Simulation summary

Q: What does r2SCAN+rVV10 give for Si(NH3)2F4·2NH3 (space group Cmce)?
A: The bulk-to-shear modulus ratio is 3.45, the longitudinal speed of sound is 4.29 km/s, the shear-wave speed c_s is 1.96 km/s, the mean sound velocity v_m is 2.21 km/s, the Debye temperature T_D is 323 K and the minimum phonon thermal conductivity is 1.1 W/(m K).

Q: What does r2SCAN+rVV10 give for LaSeF (space group Pnma)?
A: The bulk-to-shear modulus ratio is 3.66, the longitudinal speed of sound is 4.07 km/s, the shear-wave speed c_s is 1.82 km/s, the mean sound velocity v_m is 2.06 km/s, the Debye temperature T_D is 209 K and the minimum phonon thermal conductivity is 0.50 W/(m K).

Task: estimate the r2SCAN+rVV10 result for GaPtCa2 (space group R3m) (remark: metallic, and in good metals electrons carry most of the heat).
Answer: bulk-to-shear modulus ratio 2.56, longitudinal speed of sound 3.13 km/s, shear-wave speed c_s 1.59 km/s, mean sound velocity v_m 1.78 km/s, Debye temperature T_D 173 K and minimum phonon thermal conductivity 0.38 W/(m K)

Task: estimate the r2SCAN+U result for PdNiO3 (space group Imm2).
Answer: bulk-to-shear modulus ratio 2.40, longitudinal speed of sound 6.18 km/s, shear-wave speed c_s 3.20 km/s, mean sound velocity v_m 3.58 km/s, Debye temperature T_D 480 K and minimum phonon thermal conductivity 1.4 W/(m K)

Task: estimate the r2SCAN+U result for USr6O8 (space group Fm-3m).
Answer: bulk-to-shear modulus ratio 1.67, longitudinal speed of sound 5.31 km/s, shear-wave speed c_s 3.07 km/s, mean sound velocity v_m 3.40 km/s, Debye temperature T_D 386 K and minimum phonon thermal conductivity 0.92 W/(m K)

Q: What does r2SCAN+rVV10 give for AuBa8Sb5 (space group I-4)?
A: The bulk-to-shear modulus ratio is 1.69, the longitudinal speed of sound is 3.03 km/s, the shear-wave speed c_s is 1.74 km/s, the mean sound velocity v_m is 1.94 km/s, the Debye temperature T_D is 168 K and the minimum phonon thermal conductivity is 0.31 W/(m K).

Task: estimate the r2SCAN result for In3Y9N2 (space group P-3m1) (remark: metallic, and in good metals electrons carry most of the heat).
Answer: bulk-to-shear modulus ratio 1.64, longitudinal speed of sound 4.77 km/s, shear-wave speed c_s 2.77 km/s, mean sound velocity v_m 3.07 km/s, Debye temperature T_D 315 K and minimum phonon thermal conductivity 0.68 W/(m K)

Task: estimate the r2SCAN+rVV10 result for CrBiTe2 (space group R-3m) (remark: metallic, and in good metals electrons carry most of the heat).
Answer: bulk-to-shear modulus ratio 4.10, longitudinal speed of sound 3.03 km/s, shear-wave speed c_s 1.30 km/s, mean sound velocity v_m 1.47 km/s, Debye temperature T_D 142 K and minimum phonon thermal conductivity 0.33 W/(m K)